First-principles data

When ThPt3Si (I4mm) is calculated with r2SCAN, the ΔE_hull is 0.0 meV atom⁻¹, the atomization energy per atom is 6.72 eV atom⁻¹, the DOS at the Fermi level is 0.36 per eV per atom, the Sommerfeld constant without mass enhancement is 4.20 mJ/(mol K²), the D_calc is 15.29 g/cm^3 and the formation energy E_f calculated with spin–orbit coupling (SOC) is -1.177 eV atom⁻¹. We ran r2SCAN on Pd2Pt3In (Fddd) and found that its ΔE_hull is 0.0 meV atom⁻¹, its atomization energy per atom is 4.95 eV atom⁻¹, its DOS at the Fermi level is 0.71 per eV per atom, its Sommerfeld constant without mass enhancement is 10.02 mJ/(mol K²), its D_calc is 16.05 g/cm^3 and its formation energy E_f calculated with spin–orbit coupling (SOC) is -0.329 eV atom⁻¹. When HfVPd6 (P63/mmc) is calculated with r2SCAN, the ΔE_hull is 1 meV atom⁻¹, the atomization energy per atom is 5.03 eV atom⁻¹, the DOS at the Fermi level is 0.35 per eV per atom, the Sommerfeld constant without mass enhancement is 6.64 mJ/(mol K²), the D_calc is 11.86 g/cm^3 and the formation energy E_f calculated with spin–orbit coupling (SOC) is -0.577 eV atom⁻¹. When NiGa with aluminum occupying 3 out of 10 gallium sites is calculated with r2SCAN, the volumetric change from elements to compound is -17.5 %, the enthalpy of formation from the elements is -0.458 eV/atom and the signed distance to the convex hull of competing phases (negative if stable) is 0.026 eV/atom. We ran PBEsol+DMFT on Mo2Si (P-31m) and found that its γ is 3.117 mJ/(mol K²). We ran r²SCAN+rVV10 on Rb2AgNbS4 (Fddd) and found that its S_vib at 50 K is 62.4 J/(mol K), its S_vib at 100 K is 137.6 J/(mol K), its S_vib at 200 K is 242.4 J/(mol K), its S_vib at 298 K is 313.6 J/(mol K), its S_vib at 600 K is 447.2 J/(mol K) and its S_vib at 1000 K is 547.2 J/(mol K). When Sc4PdNi2Cu (R-3m) is calculated with PBEsol+DMFT, the γ is 13.616 mJ/(mol K²). We ran a learned potential, harmonic, at constant volume, without any electrons' part, on a structure that the potential relaxed and DFT didn't on YRu2SiC (Cmcm) and found that its harmonic phonon heat capacity at 298 K calculated with a machine-learned potential is 104.5 J/(mol K).